DFT results

With r2SCAN+U+rVV10, we obtain for KCoMnCl5 (space group C2/c) a shortest Co–Cl bond length of 2.27 Å, a shortest Mn–Cl bond length of 2.43 Å and a shortest K–Cl bond length of 3.06 Å.
Calculations on In₅NiLa₃ (space group P6̄2m) with r2SCAN yield a shortest Ni–In bond length of 2.94 Å, a shortest La–Ni bond length of 2.97 Å and a smallest indium–indium separation d_min of 3.03 Å.
Calculations on PuLiCsCl₅ (space group C2/c) with r2SCAN+rVV10 yield a shortest Li–Cl bond length of 2.37 Å, a shortest Pu–Cl bond length of 2.71 Å and a shortest Cs–Cl bond length of 3.33 Å.
With r2SCAN+rVV10, we obtain for SnHoRbBr₆ (space group P312) a shortest Ho–Br bond length of 2.78 Å, a shortest Sn–Br bond length of 2.96 Å and a shortest Rb–Br bond length of 3.37 Å.
Calculations on AuPtLa₂ (space group Pmc2₁) with r2SCAN yield a shortest La–Pt bond length of 3.01 Å, a shortest Pt–Au bond length of 3.07 Å and a shortest La–Au bond length of 3.12 Å.
Calculations on Ni₂Fe₃CrP₆O₂₄ (space group R3) with r2SCAN+U yield a shortest P–O bond length of 1.50 Å, a shortest Cr–O bond length of 1.83 Å, a shortest Fe–O bond length of 1.91 Å and a shortest Ni–O bond length of 2.09 Å.
With r2SCAN+U, we obtain for InGeMoO₆ (space group P4₂nm) a shortest Ge–O bond length of 1.87 Å, a shortest Mo–O bond length of 1.93 Å and a shortest In–O bond length of 2.09 Å.
Calculations on Sb₃O₂S₂ (space group C2/m) with r2SCAN+rVV10 yield a shortest Sb–O bond length of 2.05 Å and a shortest Sb–S bond length of 2.57 Å.